- tetragonal MgFeNi2C (space group P4/mmm, #123), -1.5% uniaxial strain along [100], other dimensions held: MS-PBEl electronic DOS in a window of about ±0.2 eV centered on the Fermi energy 0.625 states/eV per atom, spin polarization near the Fermi level 41.14 %, largest local spin magnetic moment μ_spin 1.781 Bohr magnetons
- rhombohedral SrIrGe2 (space group R-3m, #166), +2.25% biaxial strain in the (0001) plane, other dimensions held: hybrid DFT (HSE06) electronic DOS in a window of about ±0.2 eV centered on the Fermi energy 0.578 states/eV per atom, Fermi-surface average of v_F 4.385 10⁵ m/s, energy relative to the unstrained structure 17.62 meV/atom, average in-plane stress (tensile positive) 5.434 GPa
- tetragonal CeOBiS2 (space group P4/nmm, #129): rev-vdW-DF2 electronic DOS in a window of about ±0.2 eV centered on the Fermi energy 1.704 states/eV per atom, spin polarization near the Fermi level 84.33 %, largest local spin magnetic moment μ_spin 0.688 Bohr magnetons
- tetragonal VMoN (space group P4/nmm, #129): hybrid DFT (HSE06) electronic DOS in a window of about ±0.2 eV centered on the Fermi energy 0.444 states/eV per atom
- trigonal AuCuCoSn (space group P3m1, #156), at 5 GPa: DFT (PBEsol) electronic DOS in a window of about ±0.2 eV centered on the Fermi energy 0.624 states/eV per atom, Fermi-surface average of v_F 3.577 10⁵ m/s, ħω_p (directional average) 4.070 eV, ħω_p,ab 4.297 eV, c-axis Drude plasma frequency 3.573 eV, directionally averaged resistivity–mean free path product 12.28 10⁻¹⁶ Ω m²
- U3RuRh2Sn3 (space group P-6), +1.5% biaxial strain in the (0001) plane, other dimensions held: PBEsol+SOC electronic DOS in a window of about ±0.2 eV centered on the Fermi energy 1.727 states/eV per atom, largest local spin magnetic moment μ_spin 1.578 Bohr magnetons, largest single-atom μ_orb (magnitude) 2.312 Bohr magnetons
- monoclinic Ta2Li (space group P21/m, #11): DFT (LDA) electronic DOS in a window of about ±0.2 eV centered on the Fermi energy 0.935 states/eV per atom
- orthorhombic Mg2YIn3 (space group Cmmm, #65): DFT (LDA) electronic DOS in a window of about ±0.2 eV centered on the Fermi energy 0.418 states/eV per atom